In3ZrF7 (P1) was studied in r²SCAN+rVV10, where its mean electron effective mass equals 0.67 electron masses.

powellite (CaMoO4) (applied [110]–[001] shear of +6.75%) was studied in DFT (r2SCAN), where its mean electron effective mass equals 2.78 electron masses.

Within DFT (r2SCAN), Bi2(SeO3)2(SeO4) (C2/c) is found to have a mean electron effective mass of 1.35 electron masses.

Within DFT (r2SCAN), Cs2TlLuF6 (Fm-3m) is found to have a mean electron effective mass of 0.88 electron masses.

Within DFT (r2SCAN), BaZn2F6 (C2/m) is found to have a mean electron effective mass of 0.56 electron masses.

Na3Cr3TiSe8 (R-3m) was studied in DFT (r2SCAN), where its mean electron effective mass equals 0.88 electron masses.

Within DFT (r2SCAN), La3Ga5GeO14 (P321) is found to have a mean electron effective mass of 0.46 electron masses.

CsKRuO4 (P21/m) was studied in DFT (r2SCAN), where its mean electron effective mass equals 48.00 electron masses.

CsRb4KSb2 (P-6m2) was studied in r²SCAN+rVV10, where its mean electron effective mass equals 0.18 electron masses.

C6H10N4O4 (P-1) was studied in r²SCAN+rVV10, where its mean electron effective mass equals 4.30 electron masses.

Li4Nb4SO7 (Cm) (+2.25% biaxial strain in the (001) plane) was studied in DFT-PBEsol (remark: doubtful), where its mean electron effective mass equals 2.85 electron masses.

Mg6STe4Se (C2) was studied in GLLB-SC (remark: doubtful), where its mean electron effective mass equals 0.29 electron masses.

Within r²SCAN+U, ZnNiTiO(PO4)2 (Pnma) is found to have a mean electron effective mass of 8.10 electron masses.

Within DFT (r2SCAN), AlAsTe (P2_13) is found to have a mean electron effective mass of 0.30 electron masses.